First-principles data

orthorhombic La3Rh2CdGa2 (#38) by PBEsol+DMFT -> coefficient of the T-linear term in the electronic heat capacity 13.864 mJ/(mol K²)
tetragonal zirconium germanate (ZrGeO4) (#141) by r²SCAN -> vibrational contribution to the entropy at 50 K 3.6 J/(mol K), vibrational contribution to the entropy at 100 K 21.0 J/(mol K), vibrational contribution to the entropy at 200 K 65.4 J/(mol K), vibrational contribution to the entropy at 298 K 104.4 J/(mol K), vibrational contribution to the entropy at 600 K 190.8 J/(mol K), vibrational contribution to the entropy at 1000 K 262.8 J/(mol K)
tetragonal AlRuAs (#129) by PBEsol+DMFT -> coefficient of the T-linear term in the electronic heat capacity 1.830 mJ/(mol K²)
hexagonal LaMgAl (#189) by r²SCAN -> energy above the convex hull 8 meV atom⁻¹, cohesion energy 3.42 eV per atom, total DOS at the Fermi energy 0.25 per eV per atom, band value of the electronic specific heat coefficient 1.74 mJ/(mol K²), ρ 3.92 g/cc
cubic SrPb3S4 (#221) by PBEsol -> mean linear expansion coefficient α at 300 K 20.04 ×10⁻⁶ K⁻¹, Gruneisen gamma at 300 K 2.310, constant-pressure heat capacity (Cp) at 300 K 200.32 J/(mol K), entropy at 298.15 K 338.96 J/(mol K)
orthorhombic Ni2S (#63) by PBEsol+DMFT -> coefficient of the T-linear term in the electronic heat capacity 11.961 mJ/(mol K²)
monoclinic potassium dithiomolybdate (K2MoO2S2) (#15) by r²SCAN+rVV10 -> vibrational contribution to the entropy at 50 K 28.0 J/(mol K), vibrational contribution to the entropy at 100 K 79.8 J/(mol K), vibrational contribution to the entropy at 200 K 160.3 J/(mol K), vibrational contribution to the entropy at 298 K 216.3 J/(mol K), vibrational contribution to the entropy at 600 K 327.6 J/(mol K), vibrational contribution to the entropy at 1000 K 413.7 J/(mol K)
rhombohedral MgHf(BO3)2 (#148) by r²SCAN, quasi-harmonic to first order, at constant pressure, with the electrons' part, if any -> CP (r²SCAN, T = 300 K) 157 J/(mol K)
Ta2Be3Al (P63/mmc) by r²SCAN -> energy above the convex hull 0.0 meV atom⁻¹, cohesion energy 5.47 eV per atom, total DOS at the Fermi energy 0.53 per eV per atom, band value of the electronic specific heat coefficient 7.56 mJ/(mol K²), ρ 9.21 g/cc, formation energy E_f calculated with spin–orbit coupling (SOC) -0.322 eV per atom
rhombohedral ordered Ga0.5Al0.5Sb (#160) by PBEsol -> lowest zone-centre optic mode frequency (negative when imaginary) 37.73 cm-1, mean linear expansion coefficient α at 300 K 5.685 ×10⁻⁶ K⁻¹, CTE perpendicular to c at 300 K 6.189 ×10⁻⁶ K⁻¹, CTE ∥ c at 300 K 4.677 ×10⁻⁶ K⁻¹, Gruneisen gamma at 300 K 0.649, constant-pressure heat capacity (Cp) at 300 K 46.86 J/(mol K)
tetragonal Ca2Bi (#139) by r²SCAN+rVV10 -> Cv(50 K) 33.9 J/(mol K), Cv(100 K) 57.6 J/(mol K), Cv(200 K) 69.6 J/(mol K), Cv(298 K) 72.3 J/(mol K), Cv(600 K) 74.1 J/(mol K), Cv(1000 K) 74.7 J/(mol K)
tetragonal CaMg2Pt2 (#139) by r²SCAN -> energy above the convex hull 43 meV atom⁻¹, cohesion energy 4.22 eV per atom, total DOS at the Fermi energy 0.34 per eV per atom, band value of the electronic specific heat coefficient 4.00 mJ/(mol K²), ρ 7.77 g/cc, formation energy E_f calculated with spin–orbit coupling (SOC) -0.806 eV per atom
orthorhombic Nb5Si (#65) by r²SCAN -> energy above the convex hull 115 meV atom⁻¹, cohesion energy 6.35 eV per atom, total DOS at the Fermi energy 0.72 per eV per atom, band value of the electronic specific heat coefficient 10.20 mJ/(mol K²), ρ 7.92 g/cc
monoclinic Fe2Ni3Ir2 (#12) by r²SCAN -> energy above the convex hull 81 meV atom⁻¹, cohesion energy 5.42 eV per atom, total DOS at the Fermi energy 0.87 per eV per atom, band value of the electronic specific heat coefficient 14.28 mJ/(mol K²), ρ 13.09 g/cc, formation energy E_f calculated with spin–orbit coupling (SOC) -0.059 eV per atom
Gd7Pt3 (P63mc) by r²SCAN -> energy above the convex hull 0.0 meV atom⁻¹, cohesion energy 5.37 eV per atom, total DOS at the Fermi energy 0.61 per eV per atom, band value of the electronic specific heat coefficient 14.4 mJ/(mol K²), ρ 10.16 g/cc, formation energy E_f calculated with spin–orbit coupling (SOC) -0.842 eV per atom
tetragonal Zr5ZnSb2 (#140) by r²SCAN, harmonic, at constant volume -> r2SCAN harmonic phonon heat capacity at 298 K 190.4 J/(mol K)
Zr2ReRh (P4/mmm) by PBEsol+DMFT -> coefficient of the T-linear term in the electronic heat capacity 2.804 mJ/(mol K²)
Sc3IrGe3 (Pnma) by r²SCAN -> energy above the convex hull 20 meV atom⁻¹, cohesion energy 5.34 eV per atom, total DOS at the Fermi energy 0.45 per eV per atom, band value of the electronic specific heat coefficient 7.42 mJ/(mol K²), ρ 7.18 g/cc, formation energy E_f calculated with spin–orbit coupling (SOC) -0.931 eV per atom
hexagonal Ba4Nb3O12 (#186) by r²SCAN -> energy above the convex hull 84 meV atom⁻¹, cohesion energy 6.28 eV per atom, total DOS at the Fermi energy 0.34 per eV per atom, band value of the electronic specific heat coefficient 15.4 mJ/(mol K²), ρ 5.99 g/cc
monoclinic FeNi2 (#12) by r²SCAN -> energy above the convex hull 62 meV atom⁻¹, cohesion energy 4.72 eV per atom, total DOS at the Fermi energy 0.82 per eV per atom, band value of the electronic specific heat coefficient 5.76 mJ/(mol K²), ρ 8.72 g/cc; vs observed: FeNi2 (awaruite, Pm-3m): density = 8.1 g/cm³ (natural mineral, specific gravity, minor Co, S and SiO2)
hexagonal ordered MnSb0.25As0.75 (#187) by r²SCAN -> energy above the convex hull 27 meV atom⁻¹, cohesion energy 3.37 eV per atom, total DOS at the Fermi energy 0.42 per eV per atom, band value of the electronic specific heat coefficient 1.96 mJ/(mol K²), ρ 6.36 g/cc, formation energy E_f calculated with spin–orbit coupling (SOC) -0.366 eV per atom
hexagonal TiNiGa (#189) by r²SCAN -> energy above the convex hull 0.0 meV atom⁻¹, cohesion energy 4.64 eV per atom, total DOS at the Fermi energy 0.44 per eV per atom, band value of the electronic specific heat coefficient 3.15 mJ/(mol K²), ρ 7.16 g/cc
trigonal AgScS2 (#164) by r²SCAN -> Cv(50 K) 30.0 J/(mol K), Cv(100 K) 58.8 J/(mol K), Cv(200 K) 84.8 J/(mol K), Cv(298 K) 92.4 J/(mol K), Cv(600 K) 98.0 J/(mol K), Cv(1000 K) 99.2 J/(mol K)
tetragonal NiPt15Zn4 (#123) by r²SCAN -> energy above the convex hull 2 meV atom⁻¹, cohesion energy 5.10 eV per atom, total DOS at the Fermi energy 0.88 per eV per atom, band value of the electronic specific heat coefficient 41.8 mJ/(mol K²), ρ 18.37 g/cc, formation energy E_f calculated with spin–orbit coupling (SOC) -0.289 eV per atom
Co2AgAl (P4/mmm), on the lattice of Co2CuAl by PBEsol+DMFT -> coefficient of the T-linear term in the electronic heat capacity 29.364 mJ/(mol K²)
rhombohedral LaScSb2 (#166) by r²SCAN+rVV10 -> energy above the convex hull 30 meV atom⁻¹, cohesion energy 4.80 eV per atom, total DOS at the Fermi energy 0.13 per eV per atom, band value of the electronic specific heat coefficient 1.24 mJ/(mol K²), ρ 5.96 g/cc, formation energy E_f calculated with spin–orbit coupling (SOC) -1.299 eV per atom
orthorhombic Bi2FeSbO8 (#65) by r²SCAN+U -> energy above the convex hull 124 meV atom⁻¹, total DOS at the Fermi energy 0.22 per eV per atom, band value of the electronic specific heat coefficient 6.1 mJ/(mol K²), ρ 7.60 g/cc, formation energy E_f calculated with spin–orbit coupling (SOC) -1.250 eV per atom
rhombohedral Sc8C3S4F (#166) by r²SCAN -> energy above the convex hull 45 meV atom⁻¹, cohesion energy 6.00 eV per atom, total DOS at the Fermi energy 0.30 per eV per atom, band value of the electronic specific heat coefficient 11.2 mJ/(mol K²), ρ 3.70 g/cc
hexagonal TaWMo2Co12 (#187) by PBEsol+DMFT -> coefficient of the T-linear term in the electronic heat capacity 80.62 mJ/(mol K²)
orthorhombic VNi (#51) by r²SCAN -> energy above the convex hull 9 meV atom⁻¹, cohesion energy 4.86 eV per atom, total DOS at the Fermi energy 0.58 per eV per atom, band value of the electronic specific heat coefficient 2.76 mJ/(mol K²), ρ 7.73 g/cc
monoclinic CaNbSi2O7 (#5) by r²SCAN -> vibrational contribution to the entropy at 50 K 9 J/(mol K), vibrational contribution to the entropy at 100 K 38 J/(mol K), vibrational contribution to the entropy at 200 K 111 J/(mol K), vibrational contribution to the entropy at 298 K 176 J/(mol K), vibrational contribution to the entropy at 600 K 327 J/(mol K), vibrational contribution to the entropy at 1000 K 456 J/(mol K)
NiSbAs (Pmn21) by r²SCAN -> energy above the convex hull 16 meV atom⁻¹, cohesion energy 3.58 eV per atom, total DOS at the Fermi energy 0.42 per eV per atom, band value of the electronic specific heat coefficient 2.94 mJ/(mol K²), ρ 7.58 g/cc, formation energy E_f calculated with spin–orbit coupling (SOC) -0.218 eV per atom